Formula  Symmetry  Method  Remark  Result
Bi2Te2S  R3m  MACE-MPA-0+D3(BJ) (machine-learned potential)  -  unit cell volume (hexagonal axes, 15 atoms) 462.4 Å³; volume per atom 30.82 Å³
Sr2NpTe4  Pbam  r2SCAN+rVV10  -  volume of the conventional unit cell (Z = 2) 516.2 Å³; volume per atom 36.87 Å³
Al₅N₂As₃  R3m, rhombohedral  PET-OMat-S (machine-learned potential)  -  unit-cell volume (hexagonal axes) 534.2 Å³; number of atoms in the cell 30
alpha-cristobalite silica  P4₁2₁2, tetragonal  r2SCAN meta-GGA  -  cell volume 171.8 Å³; number of atoms in the cell 12
YMnGa  P-62m, hexagonal  r2SCAN meta-GGA  -  unit cell volume 185.2 Å³; number of formula units Z 3
Zr4MoC5  R-3m  r2SCAN meta-GGA  -  volume of the unit cell (hexagonal axes) 372.9 Å³; number of formula units Z 3
MgIn3  Pm-3m  r2SCAN meta-GGA  -  cell volume (4 atoms) 97.28 Å³; volume per atom 24.32 Å³
Pd₂SnP  Pnma, orthorhombic  r2SCAN meta-GGA  -  cell volume V (16 atoms) 284.2 Å³; volume per atom 17.76 Å³
anti-CdI2-type tantalum hemicarbide  -  DFT (PBEsol)  -  cell volume V 40.83 Å³; number of atoms in the cell 3
Sr₂ZnWN₄  I-4, tetragonal  r2SCAN meta-GGA  -  unit cell volume (Z = 2) 250.7 Å³; volume per atom 15.67 Å³
Mn2HfSe4  C2/m  r2SCAN+rVV10  -  unit-cell volume (Z = 2) 307.0 Å³; volume per atom 21.93 Å³
CaCuAu3  I4mm  r2SCAN meta-GGA  -  volume of the conventional unit cell 198.9 Å³; number of formula units Z 2
IrS2  P42/mnm  DFT (PBEsol)  -  volume of the unit cell (6 atoms) 103.4 Å³
Ba₁₂Sr₄Ti₁₅SiO₄₈  Cm, monoclinic  r2SCANh  -  cell volume (160 atoms) 2011 Å³
Ag₄ZnCuAl₂  Cmmm, orthorhombic  r2SCAN meta-GGA  -  cell volume 246.5 Å³; number of formula units Z 2
Rh₇In₃  C2/m, monoclinic  r2SCAN meta-GGA  -  cell volume 308.4 Å³; number of atoms in the cell 20
Ag14SnGe  Amm2  r2SCAN meta-GGA  -  cell volume (32 atoms) 568.0 Å³
ordered Cd₀.₅Hg₀.₅S  R3m, rhombohedral  PET-OMAD-S (machine-learned potential)  -  cell volume V (hexagonal axes, 12 atoms) 300.2 Å³
Zr₄ZnAg₃In₄  Imm2, orthorhombic  r2SCAN meta-GGA  -  unit cell volume (Z = 2) 486.6 Å³
La₂Ge₂Te  R-3m, rhombohedral  DFT-LDA  -  unit cell volume (hexagonal axes, Z = 3) 395.6 Å³
Cs₂ScInO₄  P2/m, monoclinic  r2SCAN meta-GGA  -  unit-cell volume 133.9 Å³; number of atoms in the cell 8
TiMoCu  P4/nmm, tetragonal  r2SCAN meta-GGA  -  unit cell volume (Z = 2) 86.88 Å³; volume per atom 14.48 Å³
K₂TaAlO₆  Fm-3m, cubic  PET-OMat-S (machine-learned potential)  -  unit cell volume (Z = 4) 493.9 Å³; volume per atom 12.35 Å³
fransoletite (Ca₃Be₂(HPO₄)₂(PO₄)₂·4H₂O)  -  r2SCAN meta-GGA  -  cell volume V 769.9 Å³; number of formula units Z 2
MgPbZn₂Te₄  Amm2, orthorhombic  r2SCAN meta-GGA  -  unit-cell volume 548.1 Å³; number of formula units Z 2
Cs₂NbSCl₅  I4mm, tetragonal  r2SCAN+rVV10  -  unit cell volume 534.4 Å³; number of atoms in the cell 18
Li₄Ni₃Sn(PO₄)₄  Pm, monoclinic  r2SCAN+U  -  volume of the unit cell 300.4 Å³; number of atoms in the cell 28
NaSnSb  R3m  DFT (PBEsol)  -  unit cell volume (hexagonal axes, 9 atoms) 282.0 Å³
HfIr₃  P6₃/mmc, hexagonal  r2SCAN meta-GGA  -  unit cell volume (16 atoms) 245.6 Å³; volume per atom 15.35 Å³
Pb₂MgF₆  I4/mmm, tetragonal  r2SCAN+rVV10  -  volume of the conventional unit cell (Z = 2) 237.6 Å³
ordered MnS₀.₅Te₀.₅  Cm, monoclinic  MACE-MPA-0 (machine-learned potential)  doubtful: it relaxed to a cell whose proportions differ from the given one's by over 8%  unit cell volume (8 atoms) 219.7 Å³; volume per atom 27.46 Å³
ZnSeO₄ (zinc selenate)  I-4, tetragonal  r2SCAN meta-GGA  -  conventional cell volume 200.6 Å³; number of formula units Z 2